Q: What does r²SCAN give for NbVCu₂Ge₄ (P4mm)?
A: The field gradient Vzz (Nb) is -2.25 ×10²¹ V/m², the field gradient's asymmetry (Nb) is 0.00, the quadrupole coupling size (Nb) is 17.4 MHz, the highest NQR line (Nb) is 2.91 MHz, the field gradient Vzz (V) is -2.54 ×10²¹ V/m² and the field gradient's asymmetry (V) is 0.00.